According to DFT (PBEsol), Ta2TiCo9 (P-3m1) (-1.5% biaxial strain in the (0001) plane) has a volume of 11.1 Å³/atom.

According to DFT (r2SCAN), changchengite (BiIrS) has an elastic constant (C11) of 273 GPa, an elastic constant (C12) of 69.8 GPa and an elastic constant (C44) of 70.7 GPa.

According to r2SCAN+D3(BJ), a free-standing 2D crystal of SnSSe (P63mc) (4 layers) has a calculated smallest direct gap of 0.965 eV.

According to DFT (r2SCAN), Mn (Cmcm) has a wavelength (dip in reflectance) of 650 nm and a reflectance (dip in reflectance) of 40 %.